When cubic RhPdZn2 (#225) (pH: 0, face: (1 1 0)) is calculated with RPBE, the RPBE hydrogen adsorption potential is 0.11 V and the electrosorption valency of H (RPBE) is 1.